tetragonal NdRhIn5 in No. 123, neutral Rh vacancy, Rh-rich conditions; DFT (r2SCAN); unrelaxed formation energy 2.21 eV; change of net moment without 4f moments 0.0 μB
ZnRh2O4 in Fd-3m; DFT (r2SCAN); mean electron effective mass 0.59 electron masses
tetragonal InGa2Al2P5 in No. 119; PET-OMat-S (machine-learned potential); lowest optical phonon at the zone centre (negative if imaginary) 65.73 cm⁻¹; mean lattice thermal conductivity at 300 K 28.37 W/(m K); lattice thermal conductivity across the c axis at 300 K 34.56 W/(m K); mean lattice thermal conductivity at 300 K with a single isotope of each element 28.96 W/(m K)
TiTaMn2 in Fm-3m; DFT (r2SCAN); shear modulus 85.0 GPa; Young's modulus 224 GPa; Poisson ratio 0.32; density 10.3 g/cm³; hydrostatic bulk modulus 203 GPa; universal anisotropy index 0.74
monoclinic Ba8PdO2 in No. 12; r²SCAN+rVV10; theoretical band gap 0.00 eV
Ca2Pd2Ag3 in C2/m; DFT (r2SCAN); colour CIELAB (L*) 76; colour CIELAB (a*) 3; colour CIELAB (b*) 3; colour CIELAB (C*) 4
monoclinic Ag3NiBr8 in No. 12; r²SCAN+U+rVV10; states at the Fermi level 0.48 per eV per atom
rhombohedral Ba2Ni2In in No. 166, external pressure of 2 GPa; DFT (r2SCAN); lowest optical phonon at the zone centre (negative if imaginary) 30.31 cm⁻¹
monoclinic C9H15GdO12 in No. 9; r²SCAN+rVV10; gap slope with pressure -81.1 meV/GPa; theoretical gap slope with log volume 2.90 eV; theoretical least direct gap slope with log volume 3.01 eV; log moment slope with log volume 0.00; hydrostatic bulk modulus 35.7 GPa
rhombohedral ZnAl2Se4 in No. 166, +2% (0001) biaxial strain; r²SCAN+D4; mean electron effective mass 0.19 electron masses
As30Ge30Se12Te28 glass; DFT (r2SCAN) (remark: a learned potential made the glass); static dielectric constant 21.883
tetragonal Mn2Sn in No. 139; DFT (PBEsol); net magnetic moment 1.37 μB per atom [experimental value: Mn2Sn (P63/mmc): saturation moment per atom 0.9 μB]
monoclinic AuInS in No. 14, Cr on the In site; r²SCAN with HSE06 band edges (remark: further charges may be stable); zero phonon line (hole capture at charge -1) 0.95 eV; relaxation energy (hole capture at charge -1) 0.20 eV; mean phonon energy (hole capture at charge -1) 23 meV; lower bound on the Huang Rhys factor (hole capture at charge -1) 9.0; classical barrier to nonradiative capture (hole capture at charge -1) 0.68 eV; emission peak if radiative (hole capture at charge -1) 0.74 eV
tetragonal NbPt5Zn in No. 123; DFT (r2SCAN); electrons per atom (filled shells, Nb 4d) 4.0; band centre from the Fermi level (filled shells, Nb 4d) -3.72 eV; electrons per atom (filled shells, Pt 5d) 9.0; band centre from the Fermi level (filled shells, Pt 5d) -3.39 eV; electrons per atom (filled shells, Zn 3d) 9.9; band centre from the Fermi level (filled shells, Zn 3d) -6.94 eV
SrYF5 in C2/c, La on Sr's site; hybrid DFT (HSE06); transition level above valence band (+1/0) 8.48 eV; transition level below conduction band (+1/0) 1.00 eV; transition level above valence band (0/-1) 8.88 eV; transition level below conduction band (0/-1) 0.61 eV
tetragonal BaMgO2 in No. 129, Mn on the Mg site; r²SCAN with HSE06 band edges; zero phonon line (electron capture at charge +2) 2.60 eV; relaxation energy (electron capture at charge +2) 1.33 eV; mean phonon energy (electron capture at charge +2) 75 meV; lower bound on the Huang Rhys factor (electron capture at charge +2) 17.8; classical barrier to nonradiative capture (electron capture at charge +2) 0.30 eV; emission peak if radiative (electron capture at charge +2) 1.27 eV
trigonal AuPd4In in No. 156; OFR2; volume 16.1 Å³ per atom
triclinic Ta2W3S8Se2 in No. 1, Sb on the Ta site (site 2 of 2), 1 in every 4 substituted; r²SCAN+D3(BJ); lattice constant a 3.298 Å; lattice constant b 6.495 Å; lattice constant c 14.45 Å; mean distance from the doped site to its 6 nearest neighbours 2.613 Å; change in volume per atom 2.701 %
monoclinic ThB2O5 in No. 15, holes in the valence band; HSE06+SOC; highest power factor over relaxation time (300 K) 26 ×10¹⁰ W/(m K² s); highest power factor over relaxation time (600 K) 45 ×10¹⁰ W/(m K² s)
cubic LiTaCoGa in No. 216; r²SCAN+rVV10 (remark: with spin-orbit coupling); energy above competing phases 51 meV/atom
tetragonal InSn2Sb in No. 122; r²SCAN+rVV10; net magnetic moment 0.00 μB per atom
monoclinic Sr6Pd5O15 in No. 5, N on the O site, on the 2b lattice site at 0, 0.32, 0.5; hybrid DFT (HSE06); transition level above valence band (+1/0) 0.42 eV; transition level below conduction band (+1/0) 2.13 eV; transition level above valence band (0/-1) 1.18 eV; transition level below conduction band (0/-1) 1.37 eV
tetragonal PdPt9Ga2 in No. 123; DFT (r2SCAN); bulk modulus 243 GPa
monoclinic Y2CuSe4 in No. 11; DFT (r2SCAN); states at the Fermi level per eV per atom of its element (Y 4d) 0.019; states at the Fermi level per eV per atom of its element (Cu 3d) 0.053; states at the Fermi level per eV per atom of its element (Se 4p) 0.090
SrLa2Au in P4mm; SG4; lowest optical phonon at the zone centre (negative if imaginary) 53.08 cm⁻¹
orthorhombic CsNa2AgCl4 in No. 63; r²SCAN+rVV10; energy above hull 51 meV/atom; cohesive energy 3.21 eV/atom; density 3.31 g/cm³
orthorhombic NiSi2P3 in No. 44; DFT (r2SCAN); highest phonon energy 64 meV
VCo3 in P63/mmc, +3% biaxial strain in the (0001) plane; hybrid DFT (HSE06); theoretical band gap 0.00 eV
tetragonal HfTe4 in No. 124; DFT (r2SCAN); resistivity rise at 300 K 0.34 % per K; resistivity at 77 K 17 μΩ cm; resistivity of 8nm wire along best of three axes at 300 K 170 μΩ cm; current weighted mean free path at 300 K 12 nm; Drude lifetime at 300 K 21 fs; electronic thermal conductivity by Wiedemann Franz at 300 K 9.3 W/(m K)
rhombohedral KAg2BiCl6 in No. 146; r²SCAN+rVV10; volume 27.3 Å³ per atom
tetragonal Y3Pd12In in No. 123; DFT (r2SCAN); unscreened plasma energy of free electrons 3.71 eV; least unscreened plasma energy over polarisations 3.19 eV; lowest plasmon 9.41 eV; sunlight absorbed by an opaque piece 47 %; daylight through a 10 nm film 19 %; width of hyperbolic range 0.00 eV
monoclinic NaLiZn2F6 in No. 15; r²SCAN shifted to the HSE06 gap; refractive index at 589 nm (at 5° from c) 1.38; refractive index at 589 nm (nearly perpendicular to the bc plane) 1.38; refractive index at 589 nm (along b) 1.39